Au3Cu2 in C2/m, monoclinic by DFT-r2SCAN -> volume of the conventional unit cell 152.5 Å³, number of formula units Z 2
CaF2-type PtAl2 by DFT-r2SCAN -> cell volume (Z = 4) 206.1 Å³
NaLi3Pd2H6 in Pmm2, orthorhombic by DFT-r2SCAN -> unit-cell volume 119.9 Å³, number of atoms in the cell 12
Ba3YWAs5 in C2/c, monoclinic by DFT-r2SCAN -> unit cell volume (Z = 8) 2522 Å³
Li2ZnGeSe4 in I-42m by DFT-PBEsol -> cell volume V (16 atoms) 361.8 Å³
Sc2Hf3Ge4 in P21/c, monoclinic by r2SCAN+rVV10 -> conventional cell volume 341.6 Å³, number of formula units Z 2
Rb4MgP2 in R-3m, rhombohedral by PBEsol+D3 -> cell volume (hexagonal axes, 21 atoms) 813.5 Å³
MnGeO4 in Cmmm, orthorhombic by DFT-r2SCAN -> conventional cell volume 111.7 Å³, number of atoms in the cell 12
Sr4HfTiZr2O12 in P4/m by MACE-MPA-0 (machine-learned potential) -> cell volume (20 atoms) 275.1 Å³, volume per atom 13.75 Å³
C9H5ClCrO3 in P212121 by r2SCAN+rVV10 -> unit cell volume (Z = 4) 882.4 Å³, volume per atom 11.61 Å³
Na2FeSiS4 in I-4, tetragonal by DFT-r2SCAN -> cell volume V (Z = 2) 356.5 Å³, volume per atom 22.28 Å³
B2 HfCo by DFT-PBE -> unit cell volume 31.82 Å³, number of atoms in the cell 2
InB7N8 in Cm, monoclinic by PET-OMAD-S+D3(BJ) (machine-learned potential) -> unit cell volume 362.5 Å³, number of atoms in the cell 32
In2AlN3 in P3m1, trigonal by SevenNet-l3i5+D3(BJ) (machine-learned potential) -> cell volume V (6 atoms) 83.70 Å³
AuBiO2 in P21/m, monoclinic by PBEsol+U+D3 -> volume of the conventional unit cell 136.1 Å³, number of atoms in the cell 8
PdPt10In6 in C2/m, monoclinic by DFT-r2SCAN -> conventional cell volume (Z = 2) 589.6 Å³
Ti2CN4 in P3, trigonal by r2SCAN+rVV10 -> cell volume V 862.4 Å³, number of formula units Z 10
half-Heusler NbCoGe by MACE-MPA-0 (machine-learned potential) -> cell volume 189.0 Å³, number of atoms in the cell 12
AuAg2In in P-3m1, trigonal by PET-OMat-S (machine-learned potential) -> volume of the conventional unit cell (4 atoms) 78.22 Å³, volume per atom 19.55 Å³
SrNiS3 in P63/mmc, hexagonal by PET-OMat-S (machine-learned potential) -> unit-cell volume 203.4 Å³, number of formula units Z 2, volume per atom 20.34 Å³
NbP in I41md, tetragonal by DFT-PBEsol -> cell volume V 124.4 Å³, number of formula units Z 4, volume per atom 15.55 Å³
Mn2SnSe4 in P2/m, monoclinic by DFT-r2SCAN -> unit cell volume (7 atoms) 161.6 Å³, volume per atom 23.08 Å³
Zn5Cu in P4/mmm, tetragonal by DFT-r2SCAN -> unit-cell volume (6 atoms) 81.93 Å³
PtSiS in Pca21, orthorhombic by DFT-r2SCAN -> volume of the unit cell 196.1 Å³, number of atoms in the cell 12